Simulation summary

PET-OMAD-S (machine-learned potential) predicts that B2 KCl (Pm-3m) has a cell volume V (Z = 1) of 52.20 Å³.

GGA-PBEsol predicts that Mo3VN4 (P-6m2) has a cell volume of 75.52 Å³, a number of formula units Z of 1 and a volume per atom of 9.441 Å³.